DFT results

Task: estimate the r2SCAN result for Sr2PbWO6 [P21/c, #14].
Answer: total magnetic moment per formula unit 0.00 μB

Q: What does r2SCAN give for ThRu [Cmcm]?
A: The total magnetic moment per formula unit is 0.00 μB.

Task: estimate the BEEF-vdW result for covellite CuS [P63/mmc, #194].
Answer: total magnetic moment per formula unit 0.00 μB

Q: What does PBEsol give for W2CrN3 [P1, #1] (remark: another spin order may be lower)?
A: The total magnetic moment per formula unit is 1.95 μB.

Task: estimate the r2SCAN result for Nb5Sb2Te2 [C2/m, #12].
Answer: total magnetic moment per formula unit 0.00 μB

Task: estimate the r²SCAN+rVV10 result for TiTa3S8 [R3m, #160] (remark: the magnetic order is undecided).
Answer: total magnetic moment per formula unit 0.97 μB

Q: What does PBE give for Ti9S10 [P-6m2, #187]?
A: The total magnetic moment per formula unit is 1.39 μB.

Task: estimate the r2SCAN result for TiNb2B6 [P6/mmm, #191].
Answer: total magnetic moment per formula unit 0.00 μB

Q: What does r2SCAN give for Li2TaB4 [P6/mmm]?
A: The total magnetic moment per formula unit is 0.00 μB.

Task: estimate the r2SCAN result for SrRhCu3 [Cmcm].
Answer: total magnetic moment per formula unit 0.00 μB

Q: What does HSE06 give for half-Heusler TmPtSb (remark: other calculations of this phase find no net moment)?
A: The total magnetic moment per formula unit is 1.90 μB.

Task: estimate the HSE06+D3 result for NaLiS [P4/nmm].
Answer: total magnetic moment per formula unit 0.00 μB